Within r2SCAN, MoO2(TeO3) (space group Cc) is found to have a shortest Mo–O distance of 1.72 Å and a shortest Te–O distance of 1.86 Å.
Within r²SCAN+rVV10 with HSE06 band edges, a samarium-on-silver substitution in AgInTeS (space group Cc) (defect formation energy minimized over growth conditions) (remark: further charges may be stable) is found to have a formation energy (charge +2, Fermi level at VBM) of 1.03 eV, a formation energy (charge +1, Fermi level at VBM) of 2.10 eV and a formation energy (charge 0, Fermi level at VBM) of 2.98 eV.
Bi2In4S9 (space group P-3c1) was studied in r2SCAN, where its formation energy equals -0.60 eV per atom.
Within r2SCAN, Nb2Ni2Ru (space group P4/mbm) is found to have an average interband ε₂ between 800 and 2500 nm of 43.
I-42d AgInSe2(101) on I4/mmm XeF2(101) was studied in r²SCAN+rVV10 with HSE06 band edges, where its valence band offset (film relative to the substrate) equals 2.63 eV and its conduction band offset (film relative to the substrate) equals -0.366 eV.
Ca2PdPtZn (space group Imm2) was studied in r2SCAN, where its bare conduction-electron plasma energy Ep equals 5.12 eV, its smallest principal Drude plasma energy ħω_p equals 4.36 eV, its lowest bulk plasmon energy equals 8.81 eV, its localised surface plasmon Q factor (−ε1/ε2) for 633 nm light equals 0.23, its fraction of incident sunlight absorbed by an opaque specimen equals 42 % and its luminous transmittance of a 10 nm thick film equals 42 %.
Within r2SCAN, BaCa2CuF8 (space group P-1) is found to have a shortest Cu–F distance of 1.85 Å, a shortest Ca–F distance of 2.28 Å and a shortest Ba–F distance of 2.53 Å.
Ti2CrN (space group R-3m) was studied in HSE06, where its DOS near EF (about ±0.2 eV) equals 0.413 states/eV per atom, its near-EF spin polarization equals -6.04 % and its maximum atom-resolved spin moment equals 4.173 Bohr magnetons.